compound	space group	case	theory	remark	result	experiment
BaSrCu2As4	Amm2	-	r2SCAN	-	real part of the relative permittivity at 633 nm 2.3; imaginary part of the relative permittivity at 633 nm 7.4	-
GaZnMg2Sr	I4mm	-	r2SCAN	-	second-order elastic constant C11 48.4 GPa; second-order elastic constant C12 39.5 GPa; second-order elastic constant C13 36.9 GPa; second-order elastic constant C33 55.4 GPa; second-order elastic constant C44 30.0 GPa; second-order elastic constant C66 28.4 GPa	-
ScMg6LiO8	P4/mmm	-	r2SCAN	-	formation energy -3.02 eV/atom	-
amorphous Si56H31N13 at 2.288 g/cm³	-	-	r²SCAN with HSE06's shift	a learned potential made the glass; this method failed a lab check: refractive index	refractive index n at λ = 633 nm 3.300	-
AuScSi	P-62m	-	r2SCAN	-	Sc 3d electron count per atom (filled states) 1.9; occupied Sc 3d band centre relative to EF -2.42 eV; Au 5d electron count per atom (filled states) 9.6; occupied Au 5d band centre relative to EF -5.78 eV; Si 3p electron count per atom (filled states) 3.4; occupied Si 3p band centre relative to EF -3.49 eV	-
Yb2Ba3O5Cl2	I4/mmm	-	r2SCAN	-	density 6.39 g/cm3	-
CsNiBr3	P63/mmc	(11-20) surface, ending in half a plane of CsNiBr over Br	r²SCAN+U+rVV10	-	specific surface energy 0.43 J/m2	-
Ga3Ni2Ba	Cmcm	-	r2SCAN	-	formation energy -0.48 eV/atom	-
InTlBa2Sb2	Cm	-	r2SCAN	-	formation energy -0.85 eV/atom	-
rock-salt ZrC	-	-	r2SCAN	-	formation energy -1.07 eV/atom	formation enthalpy = -202 kJ/mol (cubic, 298 K)
C14H14N2S3	P-1	-	r²SCAN+rVV10 shifted to the HSE06 gap	-	RI (long-wavelength limit) 1.96; high-frequency dielectric constant 3.84; n at 589 nm 2.10; optical birefringence (λ → ∞) 0.541; optical anisotropy Δn (589 nm) 0.786; photon energy at which the direct absorption coefficient reaches 1 μm⁻¹ 2.92 eV	-
amorphous indium germanium silicon oxide (In0.5Ge0.3Si0.2O1.75)	-	-	r²SCAN+rVV10	a learned potential made the glass	Cahill-Pohl minimum thermal conductivity at 300 K 0.90 W/m-K; κ_min (Cahill-Pohl, high-T limit) 0.99 W/m-K; longitudinal acoustic (LA) sound velocity vLA 4.81 km/s; transverse speed of sound 2.55 km/s	-
Na2PdO6H6	P-3	-	HSE06	-	calculated VBM–CBM gap 3.91 eV	-
KH2PO3S	Cm	-	r2SCAN	-	pressure shift rate of the highest-frequency vibrational mode -73.0 cm-1/GPa; Grüneisen constant of the highest-frequency vibration -0.67; γ_min for phonon modes with ω ≥ 50 cm-1 -0.89; elastic bulk modulus 25 GPa	-
Ni6AlSi	P4/mmm	-	r2SCAN	-	DOS at EF 0.66 per eV per atom	-
Ga2CuRh4V	P4/mmm	-	r2SCAN	-	μ0M 0.074 T; spin polarization ratio at the Fermi level 21 %	-
SnHf2S2Se4	P3m1	-	HSE06+D3(BJ)	-	mean atomic volume 23.1 Å³/atom	-
Cmcm InVO4(010) with a Cmcm TlI(001) overlayer, lattice match 2	-	-	r²SCAN+rVV10	-	interface separation energy 0.630 J/m2; minimum distance across the interface d_min 2.50 Å; interface dipole potential step ΔV -1.92 eV	-
LaAu4Sn	P6/mmm	-	PET-OMat-S (machine-learned potential)	-	softest optical mode frequency at q = 0 (negative if unstable) 28.36 cm⁻¹	-
TiNbAu	P21/m	-	r2SCAN	-	magnetization M 0.00 μ_B/atom	-
NaCaCdInBr6	R3	-	LDA	doubtful: it includes the strain energy of another functional's geometry	formation energy -1.50 eV/atom	-
Ta3HfCa4N8	R-3m	-	r2SCAN	-	volume-normalized absorption cross section of a small nanosphere in water (400–700 nm) 11 μm²/μm³; volume-normalized absorption cross section of a small nanosphere in water (700–1350 nm) 26 μm²/μm³	-
Sn4Y9Se10	Cm	-	r2SCAN	-	ratio of the second-largest to the largest principal plasma energy 0.97; integrated solar absorptance A_sol of an optically flat surface 61 %; T_vis (daylight, 200 nm thick film) 1 %; quasi-static Q_LSPR (−ε1/ε2) at 555 nm 0.00; R at 555 nm 26 %; reflectance contrast between polarisations at 555 nm 5 points	-
Al5NPAs3	Cm	-	r2SCAN	-	mean atomic volume 19.3 Å³/atom	-